DFT results

Q: What does the study of adsorption in HSE06+D4 (starting from r²SCAN's structures) give for the (010) surface of tungsten aluminium boride (Cmcm, orthorhombic)?
A: The adsorption energy of O by HSE06+D4 is -1.62 eV.